DFT results

According to r²SCAN+rVV10, CaAl4Te7 (space group Pmn21, #31) (temp. 600 K) has a lattice component of thermal conductivity (κ_l) of 0.81 W/(m·K), a lattice thermal conductivity κ_l in the absence of isotopic disorder of 0.82 W/(m·K), a phonon thermal conductivity for a grain size of 100 nm of 0.65 W/(m·K), a phonon thermal diffusivity of 0.69 mm²/s, a volumetric heat capacity at constant volume of 1.18 MJ/(m³ K) and a heat-capacity-weighted phonon–phonon linewidth in per cent of frequency of 3.5.

According to r2SCAN meta-GGA, ordered Sn0.5Ge0.5 (space group R3m, #160) has a lattice constant a of 4.335 Å and a lattice parameter c of 74.57 Å.

At the HSE06 hybrid DFT level, CuCdAlS3(010) surface (space group Cm, #8) (outermost layer CuCdAlS3, subsurface CuCdAlS3, from the bulk band edges) shows a VBM depth below vacuum of 5.8 eV.

According to HSE06 hybrid DFT, the vacancy-B pair (V_Be–B_Be) in wurtzite BeO (space group P63mc, #186) (remark: some electrons of B_Be–v_Be(-5) may be the host's own; B_Be–v_Be(-5) may not be converged) has a total magnetic moment in charge state -5 of 0 Bohr magnetons.

At the r²SCAN+rVV10 level, Ba6Ge2NF (space group P21/c) shows a bulk modulus K of 35 GPa.

According to r2SCAN meta-GGA, Ti6CrRu5 (space group Immm, #71) has an average chromium spin moment with its induced spin polarisation included of 1.27 Bohr magnetons.

At the r2SCAN meta-GGA level, CuGa(SO4)2 (space group C2/m, #12) shows a hole effective mass along b of 6.8 mₑ, an effective hole mass m_h parallel to [101] of 22 mₑ and an effective mass of holes at an angle of 6° to [10−1] of 46 mₑ.

According to r2SCAN meta-GGA, CaNi2As2 (space group I4/mmm, #139) has an electron-phonon interaction constant λ_el-ph of 0.53, a partial λ of the lowest three phonon branches relative to λ_tot of 62 %, a T_c of 0.82 K, a T_c^aniso of 1.1 K, a critical temperature T_c estimated with McMillan's equation of 1.0 K and an Allen-Dynes superconducting critical temperature of 1.0 K.